r²SCAN gives Y6Pd2LiZn3 (space group I4mm) a volume of the conventional unit cell of 539.9 Å³ and a number of atoms in the cell of 24.
rev-vdW-DF2 gives ZrNbGe2Sb2 (space group P4mm) a volume of the conventional unit cell (Z = 1) of 120.6 Å³.
CHGNet 0.3.0+D3(BJ) (machine-learned potential) gives Ba2CaWS6 (space group I4/m) a volume of the conventional unit cell (Z = 2) of 486.9 Å³.
PBEsol gives Cu2InScO4 (space group C2/m) a volume of the conventional unit cell (16 atoms) of 209.5 Å³.
PBEsol predicts that CoTe (space group P6_3/mmc) has a volume of the conventional unit cell (4 atoms) of 66.83 Å³.
PBE gives ZrSi5N8 (space group Pm) a volume of the conventional unit cell (14 atoms) of 163.5 Å³.
r²SCAN predicts that pyrochlore Y2Ge2O7 has a volume of the conventional unit cell of 975.0 Å³ and a number of atoms in the cell of 88.
r²SCAN+rVV10 gives La2C2F (space group C2/c) a volume of the conventional unit cell of 377.6 Å³ and a number of formula units Z of 4.
PET-MAD-S 1.6 (machine-learned potential) predicts that GaAlP2 (space group R3m) has a volume of the conventional unit cell (hexagonal axes) of 488.9 Å³ and a number of formula units Z of 6.
MACE-MPA-0+D3(BJ) (machine-learned potential) predicts that zinc-blende CdO has a volume of the conventional unit cell of 133.4 Å³ and a number of formula units Z of 4.
LDA predicts that Hg2Zn8S2Te5Se3 (space group C2) has a volume of the conventional unit cell (40 atoms) of 980.5 Å³.
SevenNet-l3i5 (machine-learned potential) predicts that Mo2HfVN4 (space group R3m) has a volume of the conventional unit cell (hexagonal axes) of 245.3 Å³ and a number of formula units Z of 3.
r²SCAN predicts that TlSc3O5 (space group Cmcm) has a volume of the conventional unit cell of 529.2 Å³ and a number of atoms in the cell of 36.
r²SCAN+rVV10 predicts that InAlN2 (space group Pna21) has a volume of the conventional unit cell of 202.4 Å³ and a number of formula units Z of 4.
r²SCAN gives corundum-type Ti2O3 a volume of the conventional unit cell (hexagonal axes) of 309.4 Å³ and a number of formula units Z of 6.
PET-OMat-S (machine-learned potential) predicts that InSrH3 (space group Pm-3m) has a volume of the conventional unit cell of 76.76 Å³ and a number of formula units Z of 1.